compound & space group & method & result \\
\hline
rhombohedral tin(II) telluride & - & PET-OMAD-S (machine-learned potential) & conventional cell volume (hexagonal axes) 185.8 Å³; number of atoms in the cell 6 \\
Pb6Se2S3 & C2 & HSE06 & conventional cell volume (22 atoms) 635.8 Å³ \\
Ag5FBr4 & I4/mmm & GFN1-xTB (tight binding) & conventional cell volume 491.7 Å³; number of atoms in the cell 20 \\
HgGeS & Cmc2_1 & r2SCAN+rVV10 & conventional cell volume (Z = 8) 597.4 Å³; volume per atom 24.89 Å³ \\
WCuCa2O6 & P-1 & r2SCAN+U & conventional cell volume (20 atoms) 234.0 Å³ \\
Al3InN4 & P3m1 & r2SCAN+D3(BJ)-ATM & conventional cell volume (8 atoms) 92.37 Å³ \\
Sc6Ni16Ge7 & Fm-3m & r2SCAN & conventional cell volume (116 atoms) 1542 Å³ \\
ZnCdMgTe3 & P1 & PBEsol & conventional cell volume (12 atoms) 380.3 Å³; volume per atom 31.69 Å³ \\
Co4VHf3 & P4/mmm & r2SCAN & conventional cell volume 119.4 Å³; number of atoms in the cell 8 \\
Ti2NiO5 & C2/c & r2SCAN+U & conventional cell volume (32 atoms) 335.0 Å³ \\
K6Ta3Nb3O24B4 & Pm & r2SCAN & conventional cell volume 526.4 Å³; number of formula units Z 1 \\
CdZnRh4Sc2 & P4/mmm & PBEsol & conventional cell volume (8 atoms) 122.3 Å³ \\
Zn2SrN2 & P-3m1 & r2SCAN & conventional cell volume 67.10 Å³; number of atoms in the cell 5 \\
yttrium orthoaluminate (YAlO3) & Imma & MACE-MPA-0 (machine-learned potential) & conventional cell volume (Z = 4) 208.4 Å³ \\
SnRhLu & P-62m & PBE & conventional cell volume 184.2 Å³; number of atoms in the cell 9; volume per atom 20.47 Å³ \\
dysprosium niobate (DyNbO4) & I4_1/a & HSE06 & conventional cell volume 295.2 Å³; number of formula units Z 4; volume per atom 12.30 Å³ \\
ThCeNa2Te4 & P2/m & r2SCAN+rVV10 & conventional cell volume (Z = 1) 261.4 Å³ \\
tin carbide (SnC) & R3m & r2SCAN & conventional cell volume (hexagonal axes, Z = 33) 1061 Å³; volume per atom 16.07 Å³ \\
tin(IV) sulfide (SnS2) & P2_1/c & r2SCAN+D3(BJ) & conventional cell volume (12 atoms) 329.2 Å³; volume per atom 27.43 Å³ \\
magnesium ferrite (MgFe2O4) & Imma & vdW-DF2 & conventional cell volume (Z = 4) 309.1 Å³ \\
Hg3PbS3Te & Pmn21 & r2SCAN & conventional cell volume 455.5 Å³; number of atoms in the cell 16 \\
MoTiSi2 & Pmm2 & r2SCAN+rVV10 & conventional cell volume (Z = 1) 57.57 Å³ \\
Al6Zr7Sc & P-6m2 & r2SCAN & conventional cell volume (14 atoms) 276.6 Å³ \\
Ni2Co6PtIr & Pm & r2SCAN & conventional cell volume 118.4 Å³; number of formula units Z 1 \\
α-sodium metaaluminate & - & PET-OMat-S (machine-learned potential) & conventional cell volume (hexagonal axes) 117.2 Å³; number of atoms in the cell 12 \\
Zn4P2Se & R-3m & r2SCANh & conventional cell volume (hexagonal axes, 21 atoms) 429.2 Å³ \\
anatase (titania) & - & PBEsol & conventional cell volume (12 atoms) 136.2 Å³ \\
VTaC2 & P4/mmm & r2SCAN & conventional cell volume (Z = 1) 40.81 Å³ \\
Hf3Ge2 & P4/mbm & PET-OMat (a learned potential that was trained on PBE), at its own relaxed structure and not DFT's & conventional cell volume (10 atoms) 189.6 Å³; volume per atom 18.96 Å³ \\
AlCuNF & P3m1 & PET-MAD-S 1.6 (machine-learned potential) & conventional cell volume 46.48 Å³; number of atoms in the cell 4 \\
KCP & Cc & MACE-MPA-0 (machine-learned potential) & conventional cell volume (12 atoms) 358.9 Å³ \\
CuGdO2 & R-3m & SOGGA11 & conventional cell volume (hexagonal axes, 12 atoms) 196.9 Å³ \\